Calculated properties

## Co₁₇PrSm (R3m)
DFT-PBE results
unit cell volume (hexagonal axes): 736.4 Å³
number of atoms in the cell: 57

## AgAlMgSe₃ (Cc)
DFT (r2SCAN) results
cell volume: 603.4 Å³
number of atoms in the cell: 24

## RuSi₂ (Fm3̄m)
DFT (r2SCAN) results
cell volume (12 atoms): 180.3 Å³

## L21 Fe₂GeMn
SevenNet-l3i5 (machine-learned potential) results
volume of the unit cell: 185.1 Å³
number of formula units Z: 4

## AcBa₂O₆Pu (P2₁/c)
DFT (r2SCAN) results
unit cell volume (20 atoms): 360.2 Å³

## Cs₂O₃Te (P321)
r2SCAN+rVV10 results
unit cell volume: 307.7 Å³
number of formula units Z: 2

## OS₅Zn₆ (Pm)
SOGGA results
cell volume (Z = 1): 212.5 Å³
volume per atom: 17.71 Å³

## Mn₄Ru₂Te₂Tl (P4/nmm)
DFT (r2SCAN) results
cell volume (18 atoms): 377.5 Å³